{"formula": "Cu2GeS3", "sg": "Imm2", "case": "dilute Sc solute", "xc": "r2SCAN", "remark": "it replaces Ge; with a chemical potential of 0.0 eV for the replaced atom", "heat of solution from its element [eV]": -3.67}
{"formula": "Ru5Si3", "sg": "Pbam", "case": "dilute Cr solute", "xc": "r2SCAN", "remark": "it replaces Si; with a chemical potential of -1.32 eV for the replaced atom", "heat of solution from its element [eV]": -0.44}